Computed values

Calculations on NaCl-type cadmium(II) selenide with PBEsol (remark: doubtful: it includes the strain energy of another functional's geometry) yield a formation energy of -0.48 eV/atom. When CdSe (α, P63mc) is measured, the formation enthalpy is -142.3 kJ/mol, or -0.7374 eV/atom (298.15 K, third law evaluation, transpiration vapour pressure).
Calculations on Y2LaSr2Se4I2 (P-3m1) with r2SCAN+rVV10 yield a formation energy of -2.08 eV/atom.
With r2SCAN+rVV10, we obtain for Hg3GaAu4Mg4 (P-43m) (remark: doubtful: it includes the strain energy of another functional's geometry) a formation energy of -0.30 eV/atom.
With r2SCAN, we obtain for LaFeGe3 (I4mm) a formation energy of -0.45 eV/atom.
With r2SCAN, we obtain for Hf2ON2 (C2) a formation energy of -2.39 eV/atom.
With r2SCAN+rVV10, we obtain for MgPb2Cl6 (P4_2/mnm) a formation energy of -1.64 eV/atom.
With r2SCAN, we obtain for Ga4W (Im-3m) a formation energy of -0.09 eV/atom.
Calculations on Ba3InAs3 (Pnma) with r2SCAN+rVV10 yield a formation energy of -1.23 eV/atom.
Calculations on Sr2CoAuO (P4/mmm) with PBEsol yield a formation energy of -1.05 eV/atom.
Calculations on La2BiTe (Cmme) with HSE06 (remark: doubtful: it includes the strain energy of another functional's geometry) yield a formation energy of -1.58 eV/atom.
With r2SCAN, we obtain for GaSrLiN2 (P2_1/c) a formation energy of -0.74 eV/atom.
Calculations on Pd3Au3Zn2Al4 (P1) with r2SCAN yield a formation energy of -0.56 eV/atom.